According to r²SCAN, Bi2CdIrO8 (space group Cmmm) has a minimum iridium–oxygen bond distance d_min of 1.93 Å, a minimum bismuth–oxygen bond distance d_min of 2.15 Å and a minimum cadmium–oxygen bond distance d_min of 2.15 Å.

According to r²SCAN, Sr4GeSi3 (space group Pmm2) has a 400–700 nm absorption cross section per volume of a sphere in water in the small-particle limit of 9.8 μm²/μm³ and a 700–1350 nm absorption cross section per volume of a sphere in water in the small-particle limit of 7.0 μm²/μm³.

According to HSE06, a neutral Ba-site vacancy (site 2 of 2) in Ba3Ti2MnO9 (space group P-3m1) (30-atom cell) has a computed width of the largest electronic gap close to EF of 0.812 eV, a computed E_LUMO − E_HOMO of 0.000 eV, a cell spin magnetic moment of 6 Bohr magnetons and a maximum site-projected spin moment of 2.881 Bohr magnetons.

According to r2SCAN+rVV10, the 121Sb Mössbauer spectrum of Au2BiSb (space group R-3m) has an isomer shift (IS) at the Sb site relative to InSb of -1.64 mm/s, an electric quadrupole interaction parameter eQV_zz for antimony of -0.44 mm/s, a principal EFG component Vzz at the Sb site of 0.99 ×10²¹ V/m² and a Sb quadrupolar asymmetry parameter ηQ of 0.00.

According to r2SCAN+U, Mg2CoNb2O8 (space group C2/c) has a shear modulus of elasticity of 67.6 GPa, an E of 177 GPa, a Poisson's ratio σ of 0.31, a mass density of 4.86 g/cm^3, a bulk modulus B of 151 GPa and a universal anisotropy index A^U of 0.22.

According to r²SCAN, Cs3SrSiS4I (space group P2_1/c) (temperature: 300) has a lattice contribution to the thermal conductivity at room temperature, maximized over direction (Boltzmann equation, r2SCAN functional) of 0.31 W/(m K), an average lattice thermal conductivity κL at room temperature without isotope scattering (Boltzmann transport equation, r2SCAN) of 0.26 W/(m K), a four-phonon (4ph) share of scattering among the phonons responsible for heat transport at room temperature from the Peierls–Boltzmann equation in r2SCAN of 18.5 %, a mean free path above which phonons carry half of the heat at room temperature (Boltzmann transport, r²SCAN) of 5.6 nm, an a-axis lattice thermal conductivity at room temperature (r2SCAN, phonon BTE) of 0.19 W/(m K) and a lattice thermal conductivity along the b axis at room temperature (BTE, r2SCAN) of 0.28 W/(m K).

According to r2SCAN+rVV10, Rb2CoFeS4 (space group Fddd) (at 300 K) (remark: These force constants put the top of the spectrum at 394 cm⁻¹, where frozen waves give 440, so the fit is doubtful) has a lattice heat conductivity of 1.4 W/(m K), an isotopically pure lattice thermal conductivity of 1.4 W/(m K), a lattice thermal conductivity at a grain size of 100 nm of 1.2 W/(m K), a phononic thermal diffusivity of 0.95 mm²/s, a CV per unit volume of 1.49 MJ/(m³ K) and a heat-capacity-weighted anharmonic linewidth (% of frequency) of 3.2.

According to r²SCAN, W3Mo4Cr (space group P4/mmm) has an ε2^inter(3 eV) of 24 and an ε2^inter(5 eV) of 22.